Br6PbPt (R-3) | r2SCAN+rVV10 | unit-cell volume (hexagonal axes) 708.5 Å³ | number of atoms in the cell 24 | volume per atom 29.52 Å³
fluorite-type lutetium dihydride (Fm-3m) | PET-OMAD-S (machine-learned potential) | unit-cell volume (12 atoms) 122.8 Å³
Na3PS4 (Pmn21) | r2SCAN+rVV10 | unit-cell volume 405.6 Å³ | number of formula units Z 2
N3Nb2V (Cm) | GGA-PBEsol | unit-cell volume (12 atoms) 119.4 Å³
antimonselite (antimony selenide) | r2SCAN+D4 | unit-cell volume (Z = 4) 562.6 Å³
Li5O8V3 (P2/m) | r2SCAN+U | unit-cell volume 139.2 Å³ | number of formula units Z 1
trigonal Te (P3121) | GGA-PBE | unit-cell volume (3 atoms) 105.2 Å³
LuS4Ta (P2/c) | GGA-PBEsol | unit-cell volume (Z = 2) 245.4 Å³
CaMnO8S2 (C2/m) | r²SCAN | unit-cell volume 309.4 Å³ | number of atoms in the cell 24
rock-salt RbH (Fm-3m) | DFT-LDA | unit-cell volume (8 atoms) 191.9 Å³
Cd2Hg3S5TeZn (P1) | GGA-PBEsol | unit-cell volume 305.4 Å³ | number of formula units Z 1
TlSnBr3 (R-3) | DFT-LDA (remark: doubtful: it relaxed to a cell whose proportions differ from the given one's by over 8%) | unit-cell volume (hexagonal axes) 1033 Å³ | number of formula units Z 6